When Mg3SeS2 (Cc) (evaluated at temperature T = 600 K) is calculated with r²SCAN, the force from third-order IFCs as % of that from second-order IFCs at classical thermal displacements is 30 and the 100 × τ_4ph⁻¹/τ_total⁻¹ for heat-carrying modes is 16.
When barium rhodium fluoride (BaRhF5) (P2_12_12_1) (evaluated at temperature T = 600 K) is calculated with r²SCAN, the force from third-order IFCs as % of that from second-order IFCs at classical thermal displacements is 27, the 100 × τ_4ph⁻¹/τ_total⁻¹ for heat-carrying modes is 20 and the percentage contribution of tunneling to thermal conductivity is 47.
When Cs2Sn3Sb2S10 (P2_1/c) (evaluated at temperature T = 300 K) is calculated with r2SCAN+rVV10, the force from third-order IFCs as % of that from second-order IFCs at classical thermal displacements is 18, the 100 × τ_4ph⁻¹/τ_total⁻¹ for heat-carrying modes is 11 and the percentage contribution of tunneling to thermal conductivity is 22.
When hexagonal Sb2Te (evaluated at temperature T = 600 K) is calculated with r2SCAN+rVV10, the force from third-order IFCs as % of that from second-order IFCs at classical thermal displacements is 27, the 100 × τ_4ph⁻¹/τ_total⁻¹ for heat-carrying modes is 24 and the percentage contribution of tunneling to thermal conductivity is 17.
When orthorhombic LaInO3 (Pnma) (evaluated at temperature T = 600 K) is calculated with r²SCAN, the force from third-order IFCs as % of that from second-order IFCs at classical thermal displacements is 24, the 100 × τ_4ph⁻¹/τ_total⁻¹ for heat-carrying modes is 20 and the percentage contribution of tunneling to thermal conductivity is 29.
When bismuth oxide (BiO2) (C2/c) (evaluated at temperature T = 300 K) is calculated with r²SCAN, the force from third-order IFCs as % of that from second-order IFCs at classical thermal displacements is 15, the 100 × τ_4ph⁻¹/τ_total⁻¹ for heat-carrying modes is 9 and the percentage contribution of tunneling to thermal conductivity is 6.
When Ba6PtRu2O12Cl2 (P-3m1) (evaluated at temperature T = 300 K) is calculated with r²SCAN, the force from third-order IFCs as % of that from second-order IFCs at classical thermal displacements is 16, the 100 × τ_4ph⁻¹/τ_total⁻¹ for heat-carrying modes is 17 and the percentage contribution of tunneling to thermal conductivity is 24.
We ran r²SCAN on yttrium bismuth vanadium oxide (YBiV2O8) (I-4m2) (evaluated at temperature T = 600 K) and found that its force from third-order IFCs as % of that from second-order IFCs at classical thermal displacements is 20, its 100 × τ_4ph⁻¹/τ_total⁻¹ for heat-carrying modes is 19 and its percentage contribution of tunneling to thermal conductivity is 30.
When Al5As2PSe3 (Pmm2) (evaluated at temperature T = 600 K) is calculated with r²SCAN, the force from third-order IFCs as % of that from second-order IFCs at classical thermal displacements is 23, the 100 × τ_4ph⁻¹/τ_total⁻¹ for heat-carrying modes is 22 and the percentage contribution of tunneling to thermal conductivity is 2.
When barium silver neptunium sulfide (Ba2Ag2NpS5) (C2/m) (evaluated at temperature T = 300 K) is calculated with r2SCAN+rVV10, the force from third-order IFCs as % of that from second-order IFCs at classical thermal displacements is 21, the 100 × τ_4ph⁻¹/τ_total⁻¹ for heat-carrying modes is 12 and the percentage contribution of tunneling to thermal conductivity is 8.
We ran r2SCAN+U on cobalt oxide (Co2O3) (Pbca) (evaluated at temperature T = 600 K) and found that its force from third-order IFCs as % of that from second-order IFCs at classical thermal displacements is 15, its 100 × τ_4ph⁻¹/τ_total⁻¹ for heat-carrying modes is 2 and its percentage contribution of tunneling to thermal conductivity is 5.
We ran r²SCAN on lutetium yttrium oxide (Lu5Y3O12) (I2_12_12_1) (evaluated at temperature T = 600 K) and found that its force from third-order IFCs as % of that from second-order IFCs at classical thermal displacements is 20, its 100 × τ_4ph⁻¹/τ_total⁻¹ for heat-carrying modes is 5 and its percentage contribution of tunneling to thermal conductivity is 14.
We ran r2SCAN+rVV10 on Mo2TeSe3 (P3m1) (evaluated at temperature T = 600 K) and found that its force from third-order IFCs as % of that from second-order IFCs at classical thermal displacements is 18, its 100 × τ_4ph⁻¹/τ_total⁻¹ for heat-carrying modes is 5 and its percentage contribution of tunneling to thermal conductivity is 0.00.
When Ba2GaSbO6 (Fm-3m) (evaluated at temperature T = 300 K) is calculated with r²SCAN, the force from third-order IFCs as % of that from second-order IFCs at classical thermal displacements is 16, the 100 × τ_4ph⁻¹/τ_total⁻¹ for heat-carrying modes is 7 and the percentage contribution of tunneling to thermal conductivity is 5.
We ran r²SCAN on potassium bismuth tungsten oxide (KBiW2O8) (C2/c) (evaluated at temperature T = 600 K) and found that its force from third-order IFCs as % of that from second-order IFCs at classical thermal displacements is 21, its 100 × τ_4ph⁻¹/τ_total⁻¹ for heat-carrying modes is 23 and its percentage contribution of tunneling to thermal conductivity is 53.
We ran r²SCAN on magnesium molybdenum oxide (Mg3MoO6) (R3) (evaluated at temperature T = 600 K) and found that its force from third-order IFCs as % of that from second-order IFCs at classical thermal displacements is 23, its 100 × τ_4ph⁻¹/τ_total⁻¹ for heat-carrying modes is 9 and its percentage contribution of tunneling to thermal conductivity is 23.
We ran r²SCAN on Zn2SnGeP4 (I-4) (evaluated at temperature T = 600 K) and found that its force from third-order IFCs as % of that from second-order IFCs at classical thermal displacements is 23, its 100 × τ_4ph⁻¹/τ_total⁻¹ for heat-carrying modes is 19 and its percentage contribution of tunneling to thermal conductivity is 1.
We ran r²SCAN on PdSO4 (P42/m) (at 300 K) and found that its force from third-order IFCs as % of that from second-order IFCs at classical thermal displacements is 14, its 100 × τ_4ph⁻¹/τ_total⁻¹ for heat-carrying modes is 14 and its percentage contribution of tunneling to thermal conductivity is 1.
We ran r²SCAN on Tm2Cu(SO4)2(TeO3)2 (P-1) (evaluated at temperature T = 600 K) and found that its force from third-order IFCs as % of that from second-order IFCs at classical thermal displacements is 19, its 100 × τ_4ph⁻¹/τ_total⁻¹ for heat-carrying modes is 24 and its percentage contribution of tunneling to thermal conductivity is 36.
We ran r2SCAN+rVV10 on CaAl2Si2-type BaMg2As2 (evaluated at temperature T = 600 K) and found that its force from third-order IFCs as % of that from second-order IFCs at classical thermal displacements is 26, its 100 × τ_4ph⁻¹/τ_total⁻¹ for heat-carrying modes is 12 and its percentage contribution of tunneling to thermal conductivity is 3.
We ran r²SCAN on BaNbO2N (P4mm) (evaluated at temperature T = 600 K) and found that its force from third-order IFCs as % of that from second-order IFCs at classical thermal displacements is 20, its 100 × τ_4ph⁻¹/τ_total⁻¹ for heat-carrying modes is 12 and its percentage contribution of tunneling to thermal conductivity is 8.
We ran r²SCAN on huntite-type YGa3(BO3)4 (evaluated at temperature T = 600 K) and found that its force from third-order IFCs as % of that from second-order IFCs at classical thermal displacements is 18, its 100 × τ_4ph⁻¹/τ_total⁻¹ for heat-carrying modes is 23 and its percentage contribution of tunneling to thermal conductivity is 31.
When Na3VO4·3H2O (R3) (evaluated at temperature T = 300 K) is calculated with r²SCAN, the force from third-order IFCs as % of that from second-order IFCs at classical thermal displacements is 20, the 100 × τ_4ph⁻¹/τ_total⁻¹ for heat-carrying modes is 14 and the percentage contribution of tunneling to thermal conductivity is 32.
We ran r²SCAN on magnesium tin oxide (Mg6SnO8) (Fm-3m) (evaluated at temperature T = 300 K) and found that its force from third-order IFCs as % of that from second-order IFCs at classical thermal displacements is 14, its 100 × τ_4ph⁻¹/τ_total⁻¹ for heat-carrying modes is 4 and its percentage contribution of tunneling to thermal conductivity is 6.
We ran r2SCAN+rVV10 on stannite Cu2CdSiTe4 (I-42m) (evaluated at temperature T = 300 K) and found that its force from third-order IFCs as % of that from second-order IFCs at classical thermal displacements is 21, its 100 × τ_4ph⁻¹/τ_total⁻¹ for heat-carrying modes is 18 and its percentage contribution of tunneling to thermal conductivity is 2.
When CaLaAsSe (R3m) (evaluated at temperature T = 300 K) is calculated with r2SCAN+rVV10, the force from third-order IFCs as % of that from second-order IFCs at classical thermal displacements is 17, the 100 × τ_4ph⁻¹/τ_total⁻¹ for heat-carrying modes is 9 and the percentage contribution of tunneling to thermal conductivity is 1.
We ran r2SCAN+U on WMoO4 (Cmmm) (at 600 K) and found that its force from third-order IFCs as % of that from second-order IFCs at classical thermal displacements is 19, its 100 × τ_4ph⁻¹/τ_total⁻¹ for heat-carrying modes is 7 and its percentage contribution of tunneling to thermal conductivity is 2.
We ran r²SCAN on zinc ruthenium oxide (ZnRuO4) (P2/c) (evaluated at temperature T = 600 K) and found that its force from third-order IFCs as % of that from second-order IFCs at classical thermal displacements is 23, its 100 × τ_4ph⁻¹/τ_total⁻¹ for heat-carrying modes is 13 and its percentage contribution of tunneling to thermal conductivity is 19.
When BSF (P21/m) (at 600 K) is calculated with r2SCAN+rVV10, the force from third-order IFCs as % of that from second-order IFCs at classical thermal displacements is 21, the 100 × τ_4ph⁻¹/τ_total⁻¹ for heat-carrying modes is 33 and the percentage contribution of tunneling to thermal conductivity is 8.
When Ca6TiO8 (Fm-3m) (at 600 K) is calculated with r²SCAN, the force from third-order IFCs as % of that from second-order IFCs at classical thermal displacements is 20, the 100 × τ_4ph⁻¹/τ_total⁻¹ for heat-carrying modes is 9 and the percentage contribution of tunneling to thermal conductivity is 18.
We ran r2SCAN+U on zincochromite (ZnCr2O4) (evaluated at temperature T = 600 K) and found that its force from third-order IFCs as % of that from second-order IFCs at classical thermal displacements is 22, its 100 × τ_4ph⁻¹/τ_total⁻¹ for heat-carrying modes is 11 and its percentage contribution of tunneling to thermal conductivity is 3.
We ran r²SCAN on SmPS (Pnma) (evaluated at temperature T = 300 K) and found that its force from third-order IFCs as % of that from second-order IFCs at classical thermal displacements is 17, its 100 × τ_4ph⁻¹/τ_total⁻¹ for heat-carrying modes is 4 and its percentage contribution of tunneling to thermal conductivity is 3.